Calculated properties

formula  symmetry  theory  T_c obtained by solving the anisotropic Eliashberg equations [K]
tetragonal Au2Si2Y  I4/mmm  anisotropic Eliashberg theory in PBEsol  0.0